First-principles data

r2SCAN meta-GGA run on orthorhombic CaGa3Ni (space group Cmcm) finished: Bader volume averaged over Ca sites = 13.7 Å3, Bader volume averaged over Ni sites = 17.0 Å3, Bader volume averaged over Ga sites = 19.2 Å3
r2SCAN meta-GGA run on monoclinic GaNi2Pt6 (space group C2/m) finished: Bader volume averaged over Ni sites = 10.1 Å3, Bader volume averaged over Pt sites = 16.4 Å3, Bader volume averaged over Ga sites = 10.1 Å3